First-principles data

formula & symmetry & method & ΔE$_f$ [eV atom⁻¹] \\
\hline
Au2InBS4 & I-4 & PET-OMat-S (machine-learned potential) & -0.20 \\
SnNiPdZr & F-43m, cubic & SevenNet-0 (machine-learned potential) & -0.59 \\